DFT results

We ran r²SCAN on Y2SiSe (Cmcm) and found that its density is 5.17 g/cm³, its energy above competing phases is 60 meV/atom, its cohesive energy is 5.34 eV/atom and its states at Fermi level is 0.39 per eV per atom. When a substitutional N impurity at the Te site (NTe) in AgLaOTe (P4/nmm) (at the chemical potential limit most favorable to the defect) is calculated with r²SCAN with HSE06 band edges, the formation energy with Fermi level at valence band top (charge 0) is 4.76 eV and the formation energy with Fermi level at valence band top (charge -1) is 4.78 eV. We ran r²SCAN+rVV10 on Sb2TeI (R-3m) and found that its bulk modulus is 24 GPa. When Bi3CuTi5 (P6_3/mcm) is calculated with r²SCAN, the interband ε2 (0.5 eV) is 69, the interband ε2 (0.75 eV) is 41, the interband ε2 (1 eV) is 32, the interband ε2 (1.25 eV) is 25, the interband ε2 (1.5 eV) is 25 and the interband ε2 (2 eV) is 18. When Ni3Sc2Si5 (Ibam) is calculated with r²SCAN (remark: metallic, and in good metals electrons carry most of the heat), the bulk over shear modulus is 2.20, the longitudinal sound speed is 7.10 km/s, the transverse sound speed is 3.78 km/s, the mean sound speed is 4.22 km/s, the Debye temperature is 523 K and the minimum lattice thermal conductivity is 1.4 W/(m K). When KCaBr3 (potassium calcium bromide) (Cmcm) is calculated with r²SCAN+rVV10, the field gradient Vzz (K) is 0.31 ×10²¹ V/m², the field gradient's asymmetry (K) is 0.56, the quadrupole coupling size (K) is 0.454 MHz, the highest NQR line (K) is 0.239 MHz, the field gradient Vzz (Ca) is 0.64 ×10²¹ V/m² and the field gradient's asymmetry (Ca) is 0.47. We ran HSE on AgCuCdSiTe4 (I-4) (-0.8% biaxial strain in the (001) plane) and found that its volume is 29.7 Å³ per atom. When cubic CaO(100) on top of cubic Ca3SnO(100) is calculated with r²SCAN+rVV10, the work of separation is 0.978 J/m², the shortest distance across is 2.29 Å and the interface dipole is -0.843 eV.